Simulation summary

When MgScNi (#107) is calculated with DFT-HSE06, the unit cell volume is 108.2 Å³, the number of atoms in the cell is 6 and the volume per atom is 18.04 Å³. We ran DFT-r2SCAN on Ir2ZrAl (P4/mmm) and found that its unit cell volume is 62.04 Å³ and its number of formula units Z is 1. When Ba$_3$GaSe$_5$ (#2) is calculated with r²SCAN+rVV10, the unit cell volume is 1103 Å³ and the number of formula units Z is 4. We ran r²SCAN+U on Cs$_3$VF$_8$ (#186) and found that its unit cell volume (Z = 2) is 462.0 Å³. We ran r²SCAN+rVV10 on Ag$_4$PtSe$_3$ (#2) and found that its unit cell volume (Z = 2) is 327.8 Å³ and its volume per atom is 20.49 Å³. When LaPt$_4$In (#65) is calculated with DFT-PBEsol, the unit cell volume is 229.6 Å³ and the number of formula units Z is 2. When Pb$_4$Hf$_3$TiO$_{12}$ (#6) is calculated with r²SCANh, the unit cell volume is 277.4 Å³ and the number of formula units Z is 1. We ran DFT-HSE06 on HgGe$_2$Si$_2$O$_7$ (#2) and found that its unit cell volume (12 atoms) is 209.2 Å³. We ran r²SCAN+rVV10 on Sr$_6$IrPt (#38) and found that its unit cell volume is 585.1 Å³ and its number of atoms in the cell is 16. We ran rev-vdW-DF2 on In$_2$Te$_3$ (#12) and found that its unit cell volume (10 atoms) is 308.3 Å³ and its volume per atom is 30.83 Å³. We ran MACE-MPA-0 (machine-learned potential) on AlInGa2As4 (Pm) and found that its unit cell volume is 200.9 Å³ and its number of formula units Z is 1. We ran MACE-MPA-0 (machine-learned potential) on Pd$_2$Si (#225) and found that its unit cell volume (12 atoms) is 188.4 Å³.